MgAs2O4 [P42/mbc, no. 135]; r²SCAN; electron polaron coupling constant α: 2.28; electron polaron binding energy E_p: 160 meV; electron effective mass including polaronic renormalisation: 1.7 m0; Fröhlich polaron coupling constant for holes: 3.37; hole-polaron binding energy E_b: 240 meV
La3Au3Bi4 [I-43d, no. 220]; r2SCAN+rVV10 and r2SCAN; electron polaron coupling constant α: 0.081; electron polaron binding energy E_p: 1.0 meV; electron effective mass including polaronic renormalisation: 0.19 m0; Fröhlich polaron coupling constant for holes: 0.171; hole-polaron binding energy E_b: 2.2 meV; h⁺ polaron eff. mass: 1.1 m0
Al2TeS2 [I41md]; r2SCAN+rVV10 and r2SCAN; electron polaron coupling constant α: 0.730; electron polaron binding energy E_p: 32 meV; electron effective mass including polaronic renormalisation: 0.52 m0; Fröhlich polaron coupling constant for holes: 1.69; hole-polaron binding energy E_b: 75 meV; h⁺ polaron eff. mass: 3.1 m0
BaLaAlO4 [P212121, no. 19]; r²SCAN; electron polaron coupling constant α: 5.94; mean longitudinal optical phonon energy: 54 meV
pyrochlore holmium dititanate; r²SCAN; electron polaron coupling constant α: 2.48; electron polaron binding energy E_p: 203 meV; electron effective mass including polaronic renormalisation: 1.8 m0; mean longitudinal optical phonon energy: 79 meV
Ba2(BO3)Br [P-3m1]; r²SCAN; electron polaron coupling constant α: 3.01; electron polaron binding energy E_p: 120 meV; electron effective mass including polaronic renormalisation: 0.98 m0; Fröhlich polaron coupling constant for holes: 6.68; mean longitudinal optical phonon energy: 39 meV
LiH4IO6·H2O [P-1, no. 2]; r2SCAN+rVV10 and r2SCAN; electron polaron coupling constant α: 2.60; electron polaron binding energy E_p: 208 meV; electron effective mass including polaronic renormalisation: 1.4 m0; Fröhlich polaron coupling constant for holes: 6.00; mean longitudinal optical phonon energy: 77 meV
Au2(Se2O5)(SeO3)2 [C2/c, no. 15]; r²SCAN; electron polaron coupling constant α: 2.38; electron polaron binding energy E_p: 115 meV; mean longitudinal optical phonon energy: 47 meV
cadmium pyroborate [P-1, no. 2]; r²SCAN; electron polaron coupling constant α: 2.30; electron polaron binding energy E_p: 122 meV; electron effective mass including polaronic renormalisation: 0.69 m0; Fröhlich polaron coupling constant for holes: 7.50; mean longitudinal optical phonon energy: 51 meV
Sr2PN3 [Cmce, no. 64]; r²SCAN; electron polaron coupling constant α: 1.67; electron polaron binding energy E_p: 106 meV; electron effective mass including polaronic renormalisation: 0.75 m0; Fröhlich polaron coupling constant for holes: 2.53; hole-polaron binding energy E_b: 159 meV; h⁺ polaron eff. mass: 2.1 m0
Sr2Bi2O2Se3 [C2/m]; r²SCAN; electron polaron coupling constant α: 1.66; electron polaron binding energy E_p: 41 meV; electron effective mass including polaronic renormalisation: 0.53 m0; Fröhlich polaron coupling constant for holes: 1.73; hole-polaron binding energy E_b: 42 meV; h⁺ polaron eff. mass: 0.66 m0
AgAl3As2Te2 [P-4m2, no. 115]; r2SCAN+rVV10 and r2SCAN; electron polaron coupling constant α: 0.301; electron polaron binding energy E_p: 12 meV; electron effective mass including polaronic renormalisation: 0.42 m0; mean longitudinal optical phonon energy: 39 meV